Simulation summary

crystal  space group  method  electron effective mass along the lightest direction [m₀]  largest principal electron effective mass [m₀]  electron DOS mass mde [m₀]  electron effective density of states (Nc) at 300 K [cm^-3]  hole effective mass mp* [m₀]  minimum hole effective mass over all directions [m₀]
γ-Ti3O5  C2/c  hybrid DFT (HSE06)  1.2  6.6  1.7  5.6e+19  1.3  0.77